{"formula": "La₂SnS₅", "sg": "Pbam", "xc": "r2SCAN", "average lattice thermal conductivity κ_L at room temperature without isotope scattering (Boltzmann transport equation, r2SCAN) [W/m·K]": 2.22, "four-phonon scattering fraction for heat-carrying modes at room temperature from the Boltzmann transport equation with r2SCAN [%]": 9}